First-principles data

Compound  Space group  System  Functional  Remark  Result
Ir2Al3  I4/mmm  -  DFT (r2SCAN)  the magnetic order is undecided  site magnetic moment (max.) 0.34 Bohr magnetons; magnetization 0.13 T; magnitude of the spin polarization at the Fermi level 33 %; energy change from FM to the most stable non-FM ordering 2 meV per magnetic atom
orthorhombic O6TeY2  P212121  conduction-band electrons  HSE06+SOC  -  S at carrier concentration 1e+18 cm⁻³ and T = 600 K -514 μV K⁻¹; S at carrier concentration 1e+19 cm⁻³ and T = 600 K -318 μV K⁻¹; S at carrier concentration 1e+20 cm⁻³ and T = 600 K -140 μV K⁻¹
triclinic O5Se2Tl2  P1  -  DFT (r2SCAN)  -  Se–O nearest-neighbor distance 1.66 angstrom; Tl–O nearest-neighbor distance 2.53 angstrom
AlF3(10-14) [R-3c] with a GaP(110) [F-43m] overlayer  -  -  r2SCAN+rVV10  -  ideal work of separation (W_sep) 0.68 J/m2; shortest interatomic distance across the interface 2.03 angstrom; interface dipole potential -1.49 eV
Sr2InOsO6  P21/c  -  r2SCAN and HSE06  -  static k value 17.3
BeAg2IBr3  Cm  -  hybrid DFT (HSE06)  -  computed E_gap 3.70 eV
tetragonal PdSi2V2  P4/mbm  -2.25% biaxial (001) strain at constant perpendicular cell length  PET-OMat-S (machine-learned potential)  -  total energy per atom referenced to zero strain 18.81 meV/atom; mean in-plane stress (negative in compression) -10.47 GPa
hexagonal GaIr2Mg3Y3  P-62m  -  DFT (r2SCAN)  -  4p orbital population per Ga atom (occupied states) 3.4; occupied Ga 4p band center relative to the Fermi level -2.10 eV